compound	space group	theory	remark	result
KNbW6S14	P-6	r2SCAN+rVV10	-	magnetic moment 0.00 μB/formula unit
Fe19Si12O48	P-1, #2	r2SCAN+U+rVV10	-	magnetic moment per formula unit 2.00 μB
KPt2Se3 (potassium platinum selenide)	R-3m, #166	r2SCAN+rVV10	-	total spin moment 0.00 μB per formula unit
Fe3ZnB2 (iron zinc boride)	C2/m, #12	r²SCAN	the magnetic order is undecided	total spin moment 0.00 μB per formula unit
Hf3AlC (hafnium aluminum carbide)	Pm-3m, #221	r²SCAN	-	net magnetic moment 0.00 μB/formula unit
intermetallic NbMnNi	Amm2, #38	r²SCAN	-	net moment per formula unit 1.10 μB
V3RhGaTe8	R3m	HSE06	another spin order may be lower	magnetic moment 2.51 μB per formula unit
SnBiGeO5	C2/c, #15	r2SCAN+rVV10	-	total magnetic moment 0.00 μB per formula unit
KLi3(NO3)4	R32	r²SCAN	-	net moment per formula unit 0.00 μB
Ga15HfSe40 (gallium hafnium selenide)	P1, #1	r2SCAN+rVV10	the magnetic order is undecided	net magnetic moment per f.u. 1.00 Bohr magnetons
Zn2Mn6CN	Fm-3m, #225	GGA-PBEsol	doubtful: two programs disagree under PBEsol; another spin order may be lower	net moment 8.64 μB/formula unit
LuCoIr2B2	Cmmm	r²SCAN	-	net magnetic moment 0.00 μB per formula unit
TlAuSe2 (thallium gold selenide)	P4/mbm, #127	r²SCAN	-	total magnetic moment per formula unit 0.00 μB
marcasite chromium diantimonide	-	r²SCAN	-	total magnetic moment per formula unit 0.00 μB
Sr2PtZnAs2 (strontium platinum zinc arsenide)	Pmmn, #59	GGA-PBE	-	total magnetic moment 0.00 μB/formula unit
LaMgNiN2 (lanthanum magnesium nickel nitride)	Pmmn, #59	r²SCAN	the magnetic order is undecided	magnetic moment 1.0 μB per formula unit
intermetallic Hf2FeCu	Fm-3m, #225	HSE06	-	net moment per formula unit 0.34 μB
Sr3Al2TaO9 (strontium aluminum tantalum oxide)	P-3m1, #164	r²SCAN	-	magnetic moment 0.00 μB per formula unit
intermetallic Ni3Ag	Pm-3m, #221	LDA	another spin order may be lower	net magnetic moment per f.u. 1.42 Bohr magnetons
Sc4O5 (scandium oxide)	I4/m, #87	r2SCAN+rVV10	-	total magnetic moment 0.00 μB/formula unit
intermetallic Li2LaAl4	R-3m, #166	r²SCAN	-	total magnetic moment per formula unit 0.00 μB
intermetallic LaMn2Al9	P6/mmm, #191	r²SCAN	-	net magnetic moment per f.u. 0.00 Bohr magnetons
chalcopyrite AlGaAs2	-	HSE06	-	magnetic moment per formula unit 0.00 μB
B2 AlOs	-	r2SCAN-L	-	magnetic moment per formula unit 0.00 μB
MnNb3S6 (manganese niobium sulfide)	P6_322, #182	r²SCAN	-	total magnetic moment 4.29 μB/formula unit
Pa4Ta4N11 (protactinium tantalum nitride)	Pm, #6	r²SCAN	-	magnetic moment 0.00 μB per formula unit
Ta2La2O7Cl2	P4_2/m, #84	r²SCAN	-	net moment per formula unit 0.00 μB
Be2TeS	I-42d, #122	HSE06+D3	-	magnetic moment 0.00 μB/formula unit
Mg2AsI6Br	C2/m, #12	HSE06	-	total magnetic moment per formula unit 0.00 μB
intermetallic AlCoMoNi	Pmmm, #47	WC	another spin order may be lower	magnetic moment 1.30 μB/formula unit
Mo2As3 (molybdenum arsenide)	C2/m, #12	r²SCAN	-	total spin moment 0.00 μB/formula unit
Pt3SbP5	P3	HSE06	-	net moment 0.00 μB/formula unit